First-principles data

Formula, Space group, Method, Maximum e_33 over all directions [C/m²], Largest longitudinal piezoelectric modulus d [pC/N], Largest shear component of the piezoelectric strain tensor [pC/N], Magnitude of the piezoelectric charge constant under hydrostatic pressure [pC/N], Maximum longitudinal piezoelectric voltage coefficient [mV m/N], Highest thickness coupling coefficient k_t² [%]
cubic NaBrO₃, "P2₁3, no. 198", DFT-r2SCAN, 0.04, 1.1, 1.8, 0.0, 20.7, 0.0